DFT results

## KLiThS3 in Cmcm, no. 63
r2SCAN+rVV10 results
unit cell volume (24 atoms): 604.8 Å³

## SnAsF in F-43m, no. 216
PBEsol results
unit cell volume (Z = 4): 230.5 Å³

## Ba2SrHf2O7 in I4/mmm, no. 139
WC results
unit cell volume: 368.1 Å³
number of formula units Z: 2
volume per atom: 15.34 Å³

## SrZrSi2O7 in Cmcm, no. 63
SevenNet-l3i5+D3(BJ) (machine-learned potential) results
unit cell volume: 581.3 Å³
number of formula units Z: 4

## NiRhAsBi in P3m1, no. 156
PET-OMat-S (machine-learned potential) results
unit cell volume (4 atoms): 72.59 Å³

## SrZnO2 in P3121
MACE-MPA-0 (machine-learned potential) results
unit cell volume (12 atoms): 189.9 Å³

## MgSc2N in P63/mmc
MACE-MPA-0 (machine-learned potential) results
unit cell volume (Z = 2): 144.0 Å³
volume per atom: 18.00 Å³

## zirconium tritelluride in P21/m, no. 11
rev-vdW-DF2 results
unit cell volume (8 atoms): 232.3 Å³